At the DFT (LDA) level, tin monophosphide (F-43m) shows a conventional cell volume (Z = 4) of 222.9 Å³.

At the rev-vdW-DF2 level, BaPd3Te2 (P321) shows a conventional cell volume (Z = 1) of 162.0 Å³.

According to optB86b-vdW, gallium trifluoride (R-3c) has a conventional cell volume (hexagonal axes, Z = 6) of 276.2 Å³ and a volume per atom of 11.51 Å³.

At the PET-OMAD-S (machine-learned potential) level, Ta5Rh (P4/mmm) shows a conventional cell volume of 101.7 Å³ and a number of atoms in the cell of 6.

According to DFT (r2SCAN), Al8CO4N4 (P63mc) has a conventional cell volume (34 atoms) of 346.5 Å³ and a volume per atom of 10.19 Å³.

According to r2SCAN+rVV10, TlSrVS4 (P21/m) has a conventional cell volume (14 atoms) of 363.3 Å³.

At the PET-OMat-S (machine-learned potential) level, KBaMo6Te6 (P-6) shows a conventional cell volume (Z = 1) of 381.1 Å³.

According to CHGNet 0.3.0 (machine-learned potential), Ba3Mn2O5 (Immm) (remark: not the ground state; doubtful: it relaxed to a cell whose proportions differ from the given one's by over 8%) has a conventional cell volume of 358.7 Å³ and a number of atoms in the cell of 20.

At the SCAN level, SrPd2AsP (Fmm2) shows a conventional cell volume of 370.9 Å³ and a number of formula units Z of 4.

At the PET-OMat-S (machine-learned potential) level, CoPd2Al3 (P4/mmm) shows a conventional cell volume of 81.59 Å³ and a number of atoms in the cell of 6.

According to DFT (r2SCAN), Ca2OBrF (C2/m) has a conventional cell volume (20 atoms) of 391.8 Å³ and a volume per atom of 19.59 Å³.

At the DFT-PBEsol level, MgCdSe2 (R3m) shows a conventional cell volume (hexagonal axes) of 326.4 Å³ and a number of formula units Z of 3.

At the DFT (r2SCAN) level, Y2ZnS4 (Pnma) shows a conventional cell volume of 672.6 Å³ and a number of formula units Z of 4.

According to r2SCAN+rVV10, BiSbTe3 (P21/m) has a conventional cell volume of 340.4 Å³ and a number of formula units Z of 2.

At the GFN1-xTB (tight binding) level, Sn2Si2Ge (R3m) shows a conventional cell volume (hexagonal axes) of 795.6 Å³ and a number of formula units Z of 6.

At the DFT-PBEsol level, HfSnO4 (Cmmm) shows a conventional cell volume (12 atoms) of 147.9 Å³ and a volume per atom of 12.33 Å³.